Simulation summary

lead niobium zirconium oxide Pb2NbZrO6 in Fm-3m, No. 225 | r2SCAN+rVV10 | cell volume: 550.9 Å³ | number of formula units Z: 4 | volume per atom: 13.77 Å³
W-Al compound WAl in R-3m, No. 166 | EAM (force field) (remark: doubtful: it relaxed to a cell whose proportions differ from the given one's by over 8%) | cell volume (hexagonal axes, Z = 3): 104.5 Å³ | volume per atom: 17.42 Å³
vanadium hydride V2H in I41/amd, No. 141 | DFT (r2SCAN) | unit cell volume (12 atoms): 113.9 Å³
aluminum bismuth antimonide Al5BiSb4 in R3m, No. 160 | HSE06+D3 | conventional cell volume (hexagonal axes): 858.6 Å³ | number of formula units Z: 3 | volume per atom: 28.62 Å³
Lu2CS in P63/mmc, No. 194 | DFT (PBEsol) | unit cell volume (8 atoms): 135.6 Å³ | volume per atom: 16.94 Å³
TiFe in Pm-3m | DFT (r2SCAN) | cell volume V: 25.44 Å³ | number of formula units Z: 1
Ta2WSi2C5 in P3m1 | PET-OMat-S (machine-learned potential) | unit cell volume (20 atoms): 249.9 Å³
Zr-Au-Ga compound Zr2AuGa2 in C2/m, No. 12 | DFT (r2SCAN) | unit-cell volume: 374.2 Å³ | number of atoms in the cell: 20
radium bismuth oxide Ra6Bi2O11 in P1, No. 1 | DFT (r2SCAN) | cell volume: 391.4 Å³ | number of atoms in the cell: 19 | volume per atom: 20.60 Å³
W-Rh compound WRh5 in P-62m, No. 189 | HISS | volume of the unit cell: 81.41 Å³ | number of atoms in the cell: 6 | volume per atom: 13.57 Å³
sodium gold selenide NaAuSe in P4/nmm, No. 129 | DFT (PBE) | volume of the conventional unit cell: 133.2 Å³ | number of atoms in the cell: 6
Sr-Ni-Ga compound SrNi2Ga9 in P6/mmm, No. 191 | DFT (r2SCAN) | volume of the unit cell: 210.4 Å³ | number of formula units Z: 1
Ge2As2S7 in Pc, No. 7 | DFT (r2SCAN) | unit cell volume (22 atoms): 664.6 Å³
yttrium scandium indium nitride YSc3InN5 in Imm2, No. 44 | MACE-MPA-0 (machine-learned potential) | unit cell volume: 249.5 Å³ | number of atoms in the cell: 20
Nd-Ni-In-Sn compound Nd7Ni6In2Sn in Amm2, No. 38 | DFT (r2SCAN) | volume of the conventional unit cell: 732.8 Å³ | number of atoms in the cell: 32
Ti-Ir-Zn compound TiIr4Zn3 in Im-3m, No. 229 | DFT (r2SCAN) | unit cell volume (16 atoms): 220.5 Å³ | volume per atom: 13.78 Å³
thorium cobalt germanide ThCoGe2 in Cmcm, No. 63 | DFT (PBEsol) | cell volume V (16 atoms): 288.0 Å³
Cs2ThF6 in P-3m1 | hybrid DFT (HSE06) | cell volume V: 203.5 Å³ | number of formula units Z: 1 | volume per atom: 22.61 Å³
Y-Ta-Rh compound YTa2Rh3 in P4/mmm, No. 123 | DFT (r2SCAN) | unit-cell volume: 105.6 Å³ | number of formula units Z: 1
beryllium cadmium telluride BeCd3Te4 in Pmm2, No. 25 | DFT (PBEsol) | unit-cell volume (Z = 1): 245.6 Å³
vanadium molybdenum oxide V2MoO6 in P-31m, No. 162 | DFT (PBEsol) | conventional cell volume: 89.57 Å³ | number of formula units Z: 1 | volume per atom: 9.952 Å³
Pd-Ni compound PdNi2 in Immm, No. 71 | PET-OMat-S (machine-learned potential) | conventional cell volume: 74.43 Å³ | number of atoms in the cell: 6
barium platinum sulfide BaPtS6 in P-1, No. 2 | r2SCAN+rVV10 | unit cell volume: 232.7 Å³ | number of formula units Z: 1
CaB2C6 in Cmmm | DFT (r2SCAN) | unit cell volume (18 atoms): 207.0 Å³ | volume per atom: 11.50 Å³
A15 Nb3Ge in Pm-3n, No. 223 | DFT (PBEsol) | cell volume: 132.6 Å³ | number of atoms in the cell: 8 | volume per atom: 16.58 Å³
Zr2MnIr2ZnAl2 in Fmm2, No. 42 | DFT (r2SCAN) | unit-cell volume: 987.7 Å³ | number of atoms in the cell: 64
Sc-Ag-Sn compound Sc2AgSn in Fm-3m, No. 225 | DFT (PBEsol) | cell volume V: 327.6 Å³ | number of formula units Z: 4 | volume per atom: 20.47 Å³
V2GeN in P63/mmc | DFT (PBEsol) | unit cell volume (Z = 2): 90.96 Å³
CdI2-type VTe2 | PBE+D3(BJ) | unit-cell volume: 70.30 Å³ | number of formula units Z: 1
niobium chromium carbide Nb3CrC4 in Pm-3m, No. 221 | hybrid DFT (HSE06) | volume of the conventional unit cell (8 atoms): 85.72 Å³
famatinite-type Ga0.75Al0.25As | GFN1-xTB (tight binding) | unit cell volume: 374.6 Å³ | number of atoms in the cell: 16 | volume per atom: 23.41 Å³
γ-Si3N4 in Fd-3m, No. 227 | GFN1-xTB (tight binding) | conventional cell volume: 504.9 Å³ | number of formula units Z: 8